First-principles data

DFT (r2SCAN) run on Ca2RhPd3Ga4 (P-4m2) finished: bare intraband plasma frequency ħω_p = 4.61 eV, lowest bare plasma energy over all polarisations = 4.18 eV, lowest plasmon frequency = 12.79 eV, plasmonic quality factor −ε_1/ε_2 at 633 nm = 0.80, solar absorptance of an opaque sample = 30 %, visible transmittance T_vis at a film thickness of 10 nm = 32 %
vdW-DF-C09 run on Tl2CrFeF6 (I4/mmm) (remark: doubtful) finished: theoretical maximum bandgap in the neighbourhood of the Fermi energy = 0.345 eV